Computed values

The (10-1) surface of Zr6C3N2 in C2/m (ending in Zr over Zr4C3N2) was studied in DFT-r2SCAN, where its surface energy equals 1.8 J/m2. KAuH2 in Immm, No. 71 was studied in DFT-PBEsol, where its formation energy equals -0.1 eV/atom. Within DFT-r2SCAN, Ca6CoN5 in P63/mcm (at 300 K) is found to have a median free path (heat carriers) of 16 nm, a median speed (heat carriers) of 3.7 km/s and a median lifetime (heat carriers) of 4.0 ps. Within r2SCAN+U+rVV10 shifted to the HSE06 gap, Al2TiBr8 in C2/c, No. 15 is found to have a refractive index at 589 nm (nearly perpendicular to the bc plane) of 1.84, a refractive index at 589 nm (along b) of 1.87 and a refractive index at 589 nm (at 3° from c) of 1.89.